Simulation summary

With r2SCAN+U+rVV10, we obtain for Cl$_9$Mn$_2$Rb$_3$Sn (P$\bar{3}$m1, No. 164) a calculated energy gap of 3.18 eV.